Simulation summary

DFT-r2SCAN run on Na4FeAl3O8 [P1], (010) surface (remark: may be polar) finished: surface energy per unit area = 1.33 J m-2
DFT-r2SCAN run on Na2O [Fm-3m] finished: calculated band gap = 2.70 eV